First-principles data

Task: estimate the PBEsol on HSE06 bands + SOC result for p-type carriers in rock salt YN.
Answer: density of states mass of all valleys at 300 K 0.89 m_e, effective density of states at 300 K 2.1 ×10¹⁹ per cm³, modelled Seebeck coefficient at 1e18 per cm3 at 300 K 440 μV/K, modelled highest power factor at 300 K 19 μW/(cm K²), electronic permittivity 9.50 and static permittivity 85.8